DFT results

zirconium tantalum gallium carbide ZrTaGaC in P-3m1 by r²SCAN => density of states within about 0.2 eV of the Fermi level 0.285 states/eV per atom
Y6C2Bi3 in I4/mmm by r2SCAN+rVV10 => theoretical band gap with spin-orbit coupling 0.00 eV
Li2HgSiO4 in I-42m by r²SCAN => electron density of states mass 0.37 m_e, effective density of conduction states at 300 K 5.6e+18 per cm³, distance to the next conduction band 4.56 eV, hole mass 1.6 m_e, hole density of states mass 4.7 m_e, effective density of valence states at 300 K 2.6e+20 per cm³
niobium ruthenium germanide Nb2Ru3Ge2 in R3m by GGA-PBEsol => formation energy -0.41 eV per atom
Ba3NF3 in P21/m by r²SCAN => rms displacement along one axis at 298 K (Ba) 0.107 Å, rms displacement along one axis at 298 K (N) 0.129 Å, rms displacement along one axis at 298 K (F) 0.132 Å
Pn-3m Cu2O(111) on I41/amd YVO4(110) by r2SCAN+rVV10 with HSE06 band edges => valence offset (film less substrate) 3.08 eV, conduction offset (film less substrate) 0.58 eV
intermetallic Ni6PdPt in Fm-3m, double counting: fixed, bands: r2scan, kelvin: 600 by r2SCAN+DMFT at 600 K with a fixed double counting => magnetic ions' share of the states at the poorer edge of the gap by DMFT, taken as 0 if there is no gap or a wide band sets it 0.00 %
Ag2AlBSe4 in I-4, temperature: 300, mass of: B, mass: 114.8 by Boltzmann equation in r2SCAN+rVV10, with B's mass set to 114.8 => mean lattice thermal conductivity at 300 K by the Boltzmann equation in r2SCAN, with one element's mass changed 0.69 W/(m K), lattice thermal conductivity in its best direction at 300 K by the Boltzmann equation in r2SCAN, with one element's mass changed 0.76 W/(m K), lattice thermal conductivity in its worst direction at 300 K by the Boltzmann equation in r2SCAN, with one element's mass changed 0.53 W/(m K), ratio of the best direction's lattice thermal conductivity to the worst's at 300 K by the Boltzmann equation in r2SCAN, with one element's mass changed 1.45, mean lattice thermal conductivity with one isotope of each element at 300 K by the Boltzmann equation in r2SCAN, with one element's mass changed 0.69 W/(m K), mean width of the phonons, as a share of their frequency, at 300 K by the Boltzmann equation in r2SCAN, with one element's mass changed 4.90 %